DFT results

Formula, Space group, Method, Result
tetragonal Rb₂PI₅, I4mm, PBEsol+D3(BJ), unit cell volume 632.8 Å³; number of atoms in the cell 16
tetragonal ordered PbZr₀.₅Ti₀.₅O₃, I4mm, PBE, unit cell volume 291.1 Å³; number of atoms in the cell 20; volume per atom 14.56 Å³
HfTiMnAu, P4mm, r²SCAN, unit cell volume (Z = 1) 64.70 Å³; volume per atom 16.17 Å³
Ni5CuAl4, P4/mmm, PBEsol, unit cell volume (10 atoms) 115.2 Å³; volume per atom 11.52 Å³
tetragonal PtCs₂, P4₂/mnm, PBE, unit cell volume 330.1 Å³; number of atoms in the cell 6
tetragonal IrMg₂H₃, P4/mmm, r²SCAN, unit cell volume 134.2 Å³; number of atoms in the cell 12; volume per atom 11.18 Å³
CsAg2Fe3F12, P1, r²SCAN, unit cell volume (Z = 1) 292.1 Å³
HfSn2, Cmcm, PBEsol, unit cell volume 265.5 Å³; number of atoms in the cell 12
trigonal ordered Mg₀.₂₅Cd₀.₇₅S, P3m1, LDA, unit cell volume (8 atoms) 188.3 Å³
haydeeite (Cu₃MgO₆H₆Cl₂), -, PBE, unit cell volume 202.3 Å³; number of atoms in the cell 18
tetragonal ZnRh₂Ir, I4/mmm, PBEsol, unit cell volume 108.1 Å³; number of formula units Z 2
orthorhombic K₂NaB₃F₁₂, P2₁2₁2₁, r2SCAN+rVV10, unit cell volume 1074 Å³; number of formula units Z 4; volume per atom 14.91 Å³
hexagonal TiB₂, -, PBE, unit cell volume (Z = 1) 25.71 Å³
cubic SnPr₃, Pm3̄m, PBEsol, unit cell volume (Z = 1) 103.3 Å³
monoclinic GaTa₂Hf₂Si, C2, N12, unit cell volume (Z = 2) 207.6 Å³
monoclinic VWGe₂Si₂, Cm, SevenNet-0 (machine-learned potential), unit cell volume (Z = 2) 169.8 Å³